Simulation summary

r2SCAN run on In2PdBaSi (I4mm) finished: distance between the nearest palladium and silicon atoms = 2.42 Å, distance between the nearest palladium and indium atoms = 2.76 Å, distance between the nearest barium and silicon atoms = 3.43 Å
PET-OMat-S (machine-learned potential) run on In4Au5Co (Cm) (remark: without LO-TO splitting) finished: highest Γ-point phonon frequency = 179 cm⁻¹
BEEF-vdW run on Pt3Pd3GeSi2 (P-6) finished: average volume per atom = 15.2 A^3/atom
HSE06 run on Ra4Ba4PtHf7O24 (P3m1) finished: computed Eg^dir = 4.27 eV, computed electronic band gap Eg with SOC included = 4.17 eV
r2SCAN run on Al2Ir2CoMnHf2 (P-4m2) finished: orbital-resolved DOS at EF for Hf 5d (eV⁻¹ per Hf atom) = 0.27, orbital-resolved DOS at EF for Mn 3d (eV⁻¹ per Mn atom) = 0.58, orbital-resolved DOS at EF for Co 3d (eV⁻¹ per Co atom) = 0.16, orbital-resolved DOS at EF for Ir 5d (eV⁻¹ per Ir atom) = 0.20, orbital-resolved DOS at EF for Al 3p (eV⁻¹ per Al atom) = 0.16
PBEsol run on ordered PbS0.25Te0.75 (C2/m), under uniaxial strain of +1.5% in the [010] direction, other dimensions fixed finished: computed VBM–CBM gap = 0.54 eV
r²SCAN+rVV10 run on PtSe2 (R-3m) finished: ΔHf = -0.43 eV/atom
r²SCAN+rVV10 shifted to the HSE06 gap run on IrCs2Cl5F (I4mm) finished: RI at 589 nm (polarization ⊥ c) = 1.81, refractive index for 589 nm light polarised parallel to the c-axis = 1.64
r2SCAN run on AlY3Ge3 (Cmcm) finished: shortest Ge–Ge bond length = 2.61 Å, distance between the nearest aluminum and germanium atoms = 2.68 Å, distance between the nearest yttrium and germanium atoms = 2.91 Å
r2SCAN run on CuZnBa (P-6m2), cell parameters taken from BaAuCu finished: computed VBM–CBM gap = 0.00 eV
HSE06 + spin-orbit coupling run on Ge0.875Sn0.125/Si0.125Ge0.78125Sn0.09375 heterojunction, (001) orientation, at the in-plane lattice constant of Ge0.9Sn0.1 finished: CBM of Si0.125Ge0.78125Sn0.09375 relative to Ge0.875Sn0.125 = 0.223 eV, VBM of Ge0.875Sn0.125 relative to Si0.125Ge0.78125Sn0.09375 = 0.109 eV, computed band gap of Ge0.875Sn0.125 = 0.280 eV, computed band gap of Si0.125Ge0.78125Sn0.09375 = 0.613 eV
r²SCAN+rVV10 run on RbSnH (P21/m) finished: energy above hull (E_hull) = 0.0 meV/atom, cohesive energy of the solid = 2.49 eV/atom, mass density = 3.82 g/cm3, spin-orbit-corrected formation energy per atom = -0.278 eV/atom
r²SCAN+rVV10 run on film of orthorhombic Sr2GeSe4(010) on tetragonal AlInAs2(100) [zincblende (110)] finished: work of separation = 0.608 J/m², smallest cross-interface atomic separation = 2.52 Å, interface dipole potential step ΔV = -1.68 eV
r2SCAN run on Au3CaGe (I4mm) finished: real part of the relative permittivity at 633 nm = -6.7, Im(ε) at 633 nm = 17
r2SCAN run on ZrSi2 on CdZnTe2(001) finished: interfacial energy = 0.29 J/m²
r²SCAN+rVV10 run on a-Si0.46B0.15C0.11N0.28 (2.865 g/cm3) (remark: a learned potential made the glass; this method failed its lab check; its conductivities tend to be low) finished: vibrational thermal conductivity at 600 K in the Allen–Feldman model = 1.38 W m⁻¹ K⁻¹